DFT results

According to r2SCAN, Al7GaO12 (No. 148) has an a-axis CTE at 300 K of 5.5 ppm/K, a thermal expansion coefficient along the b axis at 300 K of 5.5 ppm/K and an αc(300 K) of 6.3 ppm/K.